We ran r2SCAN+U on LiMn2F6 in C2, monoclinic and found that its conventional cell volume (Z = 2) is 204.1 Å³.
When antiperovskite Ni3ZnC is calculated with r2SCAN, the conventional cell volume is 51.99 Å³ and the number of atoms in the cell is 5.
When Nb2SSe3 in P3m1 is calculated with PBE+D3(BJ), the conventional cell volume is 123.4 Å³ and the number of atoms in the cell is 6.
We ran GFN1-xTB (tight binding) on GaAl3As3Sb in Cm and found that its conventional cell volume is 370.6 Å³ and its number of atoms in the cell is 16.
We ran GFN1-xTB (tight binding) on TaSi4C5 in R3m, rhombohedral and found that its conventional cell volume (hexagonal axes, Z = 3) is 354.0 Å³.
When NbWMo2Si8 in I-4m2, tetragonal is calculated with PBEsol, the conventional cell volume (24 atoms) is 327.0 Å³.
We ran rev-vdW-DF2 on SbPO4 in P21/m and found that its conventional cell volume (12 atoms) is 164.2 Å³.
We ran r2SCAN on ordered Hg0.5Zn0.5S in Pmn2_1, orthorhombic and found that its conventional cell volume (8 atoms) is 180.2 Å³.
When Cu3Au-type Pt3Sn is calculated with PBE, the conventional cell volume is 66.95 Å³ and the number of atoms in the cell is 4.
When Ca3Gd2Pb3 in P6_3/mcm, hexagonal is calculated with r2SCAN+rVV10, the conventional cell volume is 508.3 Å³ and the number of atoms in the cell is 16.
When K2CaPuO6 in Fm-3m, cubic is calculated with r2SCAN, the conventional cell volume (40 atoms) is 620.8 Å³ and the volume per atom is 15.52 Å³.
We ran r2SCAN on ordered K0.5Li0.5N3 in C2/c, monoclinic and found that its conventional cell volume is 473.9 Å³ and its number of atoms in the cell is 32.